Computed values

| compound | space group | functional | remark | result |
|---|---|---|---|---|
| LaMo2Si2C | P4/mmm, tetragonal | LAK | doubtful: it includes the strain energy of another functional's geometry | ΔH_f -0.46 eV/atom |
| Bi3InS6 | Cmc21, orthorhombic | r2SCAN+rVV10 | - | m*_DOS (electrons) 1.2 m_e; effective density of states for electrons at T = 300 K 3.4e+19 cm^-3; gap to the next-higher conduction band 0.00 eV; hole mass 1.7 m_e; hole density-of-states effective mass 8.0 m_e; VB effective density of states at 300 K 5.7e+20 cm^-3 |